{"formula": "Ti2Cu2WRu3", "sg": "P4mm", "xc": "rMS-RPBEl", "unit cell volume (Z = 1) [Å³]": 111.5}
{"formula": "2H-zinc sulphide", "xc": "hybrid DFT (HSE06)", "unit cell volume (Z = 2) [Å³]": 79.96}
{"formula": "orthorhombic Ti2O7S", "sg": "Cccm, #66", "xc": "r²SCAN+rVV10", "unit cell volume (40 atoms) [Å³]": 517.6}
{"formula": "Ir5Ni", "sg": "P-6m2", "xc": "DFT (PBE)", "unit cell volume (Z = 1) [Å³]": 84.35}